Simulation summary

| crystal | symmetry | theory | result |
|---|---|---|---|
| Ga5RuZr | P4/mmm, #123 | r2SCAN meta-GGA | Fermi-level DOS projected onto Zr 4d orbitals (per eV per Zr atom) 0.50; Fermi-level DOS projected onto Ru 4d orbitals (per eV per Ru atom) 0.59; Fermi-level DOS projected onto Ga 4s orbitals (per eV per Ga atom) 0.032; Fermi-level DOS projected onto Ga 4p orbitals (per eV per Ga atom) 0.20 |
| tetragonal zinc diphosphide | - | r2SCAN meta-GGA | zz component of the Zn electric-field-gradient tensor in its principal axis system -1.90 ×10²¹ V/m²; η_Q(Zn) 0.57; magnitude of the Zn quadrupole coupling constant 5.60 MHz; highest zero-field quadrupole resonance frequency of the Zn nuclei 1.59 MHz |
| ordered ZnTe0.5S0.5 | I-42d, #122 | r2SCAN+rVV10 | bulk elastic modulus 65 GPa |
| Mg2Pd3Sn3 | P63/mcm | r2SCAN meta-GGA | shortest Pd–Sn bond length 2.70 angstrom; shortest Mg–Pd bond length 2.87 angstrom |